Eu2ClF3 in P-4m2 was studied in r2SCAN, where its volume equals 19 Å³/atom.
Zr2AgAl in I4/mmm was studied in r2SCAN, where its nearest neighbours (Zr–Ag) equals 2.99 Å and its nearest neighbours (Zr–Al) equals 2.99 Å.